{"compound": "A15 Nb3Bi", "method": "r2SCAN", "entropy of lattice vibrations at 50 K [J/(mol K)]": 12.0, "entropy of lattice vibrations at 100 K [J/(mol K)]": 44.4, "entropy of lattice vibrations at 200 K [J/(mol K)]": 99.2, "entropy of lattice vibrations at 298 K [J/(mol K)]": 136.0, "entropy of lattice vibrations at 600 K [J/(mol K)]": 204.0, "entropy of lattice vibrations at 1000 K [J/(mol K)]": 254.4}
{"compound": "Mg2Ge2AsP3", "space_group": "C2", "method": "PBEsol", "linear CTE α_avg (300 K) [×10⁻⁶ K⁻¹]": 3.150, "heat-capacity-weighted average of the mode Grüneisen parameters at 300 K": 0.377, "constant-pressure heat capacity at 300 K [J/(mol K)]": 177.28, "298.15 K entropy [J/(mol K)]": 224.80}
{"compound": "Hf4Ni3P8", "space_group": "P-4m2", "method": "r2SCAN", "convex hull distance ΔE_hull [meV/atom]": 34, "atomisation energy per atom [eV per atom]": 5.40, "Fermi-level density of states [per eV per atom]": 0.28, "bare Sommerfeld coefficient [mJ/(mol K²)]": 9.9, "crystal density [g cm⁻³]": 8.53, "E_form (SOC) [eV per atom]": -0.959}
{"compound": "LiNaNb2Se6", "space_group": "Pmm2", "method": "PBEsol+DMFT", "Sommerfeld coefficient γ [mJ/(mol K²)]": 3.45}
{"compound": "CdBiP", "space_group": "I2_12_12_1", "method": "PET-OMAD-S (machine-learned potential)", "wavenumber of the lowest-lying optical phonon at the Brillouin zone centre (negative if imaginary) [cm-1]": 35.46, "linear CTE α_avg (300 K) [×10⁻⁶ K⁻¹]": 8.327, "heat-capacity-weighted average of the mode Grüneisen parameters at 300 K": 0.603, "constant-pressure heat capacity at 300 K [J/(mol K)]": 71.43, "298.15 K entropy [J/(mol K)]": 130.35}
{"compound": "KMnVO4", "space_group": "R-3", "method": "a learned potential, harmonic, at constant volume, on a structure that the potential relaxed and DFT didn't", "harmonic phonon heat capacity at 298 K calculated with a machine-learned potential [J/(mol K)]": 135.8}
{"compound": "Sr5Pd2Au2", "space_group": "Cmce", "method": "r2SCAN", "convex hull distance ΔE_hull [meV/atom]": 20, "atomisation energy per atom [eV per atom]": 3.32, "Fermi-level density of states [per eV per atom]": 0.48, "bare Sommerfeld coefficient [mJ/(mol K²)]": 10.17, "crystal density [g cm⁻³]": 6.38, "E_form (SOC) [eV per atom]": -0.644}
{"compound": "Ca3Pt5Zn6", "space_group": "Pmmn", "method": "r2SCAN", "convex hull distance ΔE_hull [meV/atom]": 27, "atomisation energy per atom [eV per atom]": 3.86, "Fermi-level density of states [per eV per atom]": 0.37, "bare Sommerfeld coefficient [mJ/(mol K²)]": 12.2, "crystal density [g cm⁻³]": 9.85, "E_form (SOC) [eV per atom]": -0.729}
{"compound": "epsilon1-copper germanide (Cu3Ge)", "space_group": "Pmmn", "method": "r2SCAN, harmonic, at constant volume", "constant-volume heat capacity at 298 K (r2SCAN, harmonic approximation) [J/(mol K)]": 95.2}
{"compound": "BiCu2Se3", "space_group": "Cc", "method": "r2SCAN+rVV10", "convex hull distance ΔE_hull [meV/atom]": 76, "atomisation energy per atom [eV per atom]": 3.37, "Fermi-level density of states [per eV per atom]": 0.62, "bare Sommerfeld coefficient [mJ/(mol K²)]": 8.70, "crystal density [g cm⁻³]": 6.75, "E_form (SOC) [eV per atom]": -0.186}
{"compound": "BiSc4N2S", "space_group": "P-6m2", "method": "r2SCAN", "convex hull distance ΔE_hull [meV/atom]": 134, "atomisation energy per atom [eV per atom]": 5.57, "Fermi-level density of states [per eV per atom]": 0.53, "bare Sommerfeld coefficient [mJ/(mol K²)]": 10.00, "crystal density [g cm⁻³]": 5.82, "E_form (SOC) [eV per atom]": -1.691}
{"compound": "Ta7Ru", "space_group": "I4/mmm", "method": "PBEsol+DMFT", "Sommerfeld coefficient γ [mJ/(mol K²)]": 17.360}